Q: What does SCAN give for InAl2P3 (space group I-4m2, tetragonal)?
A: The CBM effective mass is 0.33 m_e.

Q: What does DFT-LDA give for zinc-blende ZnS (space group F-43m) (+3% biaxial strain in the (001) plane, other dimensions held)?
A: The CBM effective mass is 0.16 m_e.
In the lab, unstrained ZnS (zincblende, F-43m) shows an electron mass of 0.3 m_e (298 K).

Q: What does HSE06 with spin-orbit coupling where it matters give for Ca2HfS4 (space group Pbam, orthorhombic) (carriers: electrons)?
A: The CBM effective mass is 0.58 m_e.

Task: estimate the AM05 result for K4HI3 (space group Pm-3m, cubic).
Answer: CBM effective mass 0.63 m_e

Task: estimate the r2SCAN meta-GGA result for CaGa2O4 (space group Fd-3m, cubic).
Answer: CBM effective mass 0.32 m_e

Task: estimate the GLLB-SC result for rock-salt CaS (space group Fm-3m) (+2.4% uniaxial strain along [001]) (remark: doubtful).
Answer: CBM effective mass 0.44 m_e

Q: What does DFT (PBEsol) give for zinc-blende AlP (pressurized to 8 GPa)?
A: The CBM effective mass is 0.30 m_e.

Q: What does r2SCAN meta-GGA give for BiIn3O6 (space group R3, rhombohedral)?
A: The CBM effective mass is 0.78 m_e.

Q: What does DFT-LDA give for zinc-blende BP (space group F-43m, cubic)?
A: The CBM effective mass is 0.31 m_e.
Experiment gives BP (F-43m) an electron mass of 0.67 m_e (zincblende, 300 K).

Q: What does vdW-DF give for ZnSiN2 (space group R3m, rhombohedral) ((0001) biaxial strain, ε∥ = +1.5%, ε⊥ = 0)?
A: The CBM effective mass is 0.18 m_e.

Task: estimate the r2SCAN meta-GGA result for α-TiNBr (space group Pmmn).
Answer: CBM effective mass 0.41 m_e

Q: What does PBE+D3(BJ) give for BaMg2Sb2 (space group P-3m1, trigonal)?
A: The CBM effective mass is 0.32 m_e.